According to DFT-r2SCAN, a TaRh3/4H-SiC(000-1) Schottky contact has an interface energy of 0.86 J/m².

At the DFT-r2SCAN level, Co2B on GaN(000-1) shows an interface energy of 2.36 J/m².

According to DFT-r2SCAN, a CoSi/Si(111) Schottky contact, with B segregation has an interface energy of 1.56 J/m².

At the DFT-r2SCAN level, Ca on 3C-SiC(110) shows an interface energy of 1.02 J/m².

At the DFT-r2SCAN level, a HfIr3/CdZnTe2(001) Schottky contact shows an interface energy of 0.89 J/m².

At the DFT-r2SCAN level, NiSi on AlGaSb2(110) shows an interface energy of 0.943 J/m².

According to DFT-r2SCAN, an Au5Sn/diamond(110) Schottky contact has an interface energy of 4.22 J/m².

At the DFT-r2SCAN level, a TaSi2/ZnO(000-1) Schottky contact shows an interface energy of -0.02 J/m².

According to DFT-r2SCAN, a TiIr3/AlN(10-10) Schottky contact has an interface energy of 2.38 J/m².

According to DFT-r2SCAN, a HfSi/SiGe(110) Schottky contact has an interface energy of 1.41 J/m².

At the DFT-r2SCAN level, a Ta/CdZnTe2(110) Schottky contact shows an interface energy of 0.94 J/m².

According to DFT-r2SCAN, Ca on GaSb(110) has an interface energy of -2.70 J/m².